Simulation summary

Ca2Ag3Ga in R-3m / PET-OMat-S (machine-learned potential) / heat of formation: -0.34 eV/atom
Ca2Ag7Zn in P-4m2 / r²SCAN / heat of formation: -0.12 eV/atom
SnAtBr in Pnma / r2SCAN+rVV10 / heat of formation: -0.60 eV/atom
NaGaTe2 in I4/mcm / r2SCAN+rVV10 / heat of formation: -0.71 eV/atom
LiSrLuS3 in C2/m / r²SCAN / heat of formation: -2.21 eV/atom
CdTaS2 in P63/mmc / rev-vdW-DF2 / heat of formation: -0.84 eV/atom
KNb13O33 in C2/m / r²SCAN / heat of formation: -2.88 eV/atom
Ti2GaAl in P4/mmm / r²SCAN / heat of formation: -0.49 eV/atom
Pd7In3 in C2/m / PBEsol / heat of formation: -0.51 eV/atom
La4Ga3Ge in Pmm2 / r²SCAN / heat of formation: -0.78 eV/atom
MnRh2Al3 in P4/mmm / r²SCAN / heat of formation: -0.86 eV/atom
BaMg2GaGe in I4mm / r²SCAN / heat of formation: -0.49 eV/atom